## beta-hafnium molybdate (C2/c, no. 15), point defect O$_{\mathrm{i}}$
r2SCAN with HSE06 band edges results
(+2/0) transition level above the valence band: 1.79 eV
(+2/0) transition level below the conduction band: 2.59 eV
(0/−2) transition level above the valence band: 3.24 eV
(0/−2) transition level below the conduction band: 1.14 eV

## a-O$_{0.6}$In$_{0.4}$, point defect Ca$_{\mathrm{In}}$, mean value for the sites sampled
r²SCAN results
remark: the same calculation in HSE06 failed its lab check; a learned potential made the glass
(0/−1) acceptor level above the valence band: 0.23 eV

## Li4Ta3NbO12 (R3), Li on Nb's site
r2SCAN with HSE06 band edges results
remark: further charges may be stable
(+1/0) donor level above the valence band: 1.72 eV
(+1/0) donor level below the conduction band: 3.47 eV
(0/−4) transition level above the valence band: 1.92 eV
(0/−4) transition level below the conduction band: 3.26 eV

## CuAu-I ordered InGaAs2 (P-4m2), Si on In's site next to a vacancy of As, an ordered alloy
r²SCAN results
remark: the host may rearrange around Si_In–v_As(0)
(+2/0) transition level above the valence band: 0.21 eV

## Cd4Te3S (Pmm2), Li on Cd's site, site 1b at 0 0.5 0.06
DD-RSH-CAM results
(0/−1) acceptor level above the valence band: 0.12 eV
(0/−1) acceptor level below the conduction band: 1.58 eV

## monoclinic AgCdInSe$_{3}$ (Cm, no. 8), point defect V$_{\mathrm{Se}}$, 2a (0.5, 0, 0.25)
HSE06 results
remark: further charges may be stable
(+2/0) transition level above the valence band: 0.28 eV
(+2/0) transition level below the conduction band: 0.46 eV

## monoclinic LaAs$_{2}$ (lanthanum diarsenide) (P2$_{1}$/c, no. 14), point defect O$_{\mathrm{As}}$, Wyckoff position 4e at (0.46, 0.15, 0.67)
r2SCAN+rVV10 with HSE06 band edges results
(0/−1) acceptor level above the valence band: 0.01 eV
(0/−1) acceptor level below the conduction band: 0.39 eV

## triclinic Ag$_{2}$CdZn$_{3}$Ga$_{2}$S$_{8}$ (P1, no. 1), point defect Co$_{\mathrm{Zn}}$, 1a (0.99, 0.5, 0.76)
r2SCAN with HSE06 band edges results
(+1/0) donor level above the valence band: 0.30 eV
(+1/0) donor level below the conduction band: 2.37 eV
(0/−1) acceptor level above the valence band: 2.47 eV
(0/−1) acceptor level below the conduction band: 0.19 eV